Formula	Symmetry	Case	Method	Mean transverse strain ε_trans [%]
SrPbZn2O2S2	P3m1	-1.2% uniaxial strain along [11-20]	r²SCAN+rVV10	0.395
Al4PAs2Sb	P-42m	+1.2% uniaxial strain along [110]	DFT-r2SCAN	-0.295
zinc silicate phase II	-	-2% uniaxial strain along [001]	DFT-PBEsol	0.802
RbAuC2	P4/mmm	-1.5% uniaxial strain along [001]	DFT-r2SCAN	0.019
Pd6AuCu	P4/mmm	-1.2% uniaxial strain along [001]	DFT-r2SCAN	0.520
2H-indium arsenide	-	+2% uniaxial strain along [11-20]	DFT-r2SCAN	-0.546
Sc2Co3Ga	R-3m	-1% uniaxial strain along [1-100]	DFT-r2SCAN	0.297
chromium gallium carbide MAX phase	-	+3% uniaxial strain along [0001]	DFT-r2SCAN	-0.822
ordered SnS0.2Se0.6Te0.2	I4mm	-2% uniaxial strain along [001]	DFT-HSE06	0.118
nickel disulfide (NiS2)	P63mc	-2.4% uniaxial strain along [11-20]	r²SCAN+D3(BJ)	0.814
2H-tantalum disulfide	-	-1.5% uniaxial strain along [1-100]	r²SCAN+D3(BJ)	0.329